## monoclinic La8Zn2Ge (space group C2/m)
r²SCAN results
(ρλ)_max (worst transport axis): 32.6 ×10⁻¹⁶ Ω m²